First-principles data

Compound	Symmetry	Method	Result
Cs2MgBr4	I4/mmm	LDA	unit cell volume 470.4 Å³; number of atoms in the cell 14
In2O2ClBr	Pmm2	MACE-MPA-0+D3(BJ) (machine-learned potential)	unit cell volume 124.9 Å³; number of atoms in the cell 6
Ca2NiNbO6	P21/m	r2SCAN	unit cell volume (Z = 2) 226.6 Å³
Y4InN5	R-3m	PBEsol	unit cell volume (hexagonal axes, 30 atoms) 417.9 Å³
Na2MgH4	I4/mmm	HSE06	unit cell volume (14 atoms) 172.5 Å³
CaCuBi	F-43m	r2SCAN	unit cell volume 293.1 Å³; number of atoms in the cell 12
BaSc2S3	P-3m1	r2SCAN	unit cell volume (6 atoms) 129.0 Å³
HfTiNb4Ga6	C2/m	MACE-MPA-0 (machine-learned potential)	unit cell volume 401.2 Å³; number of formula units Z 2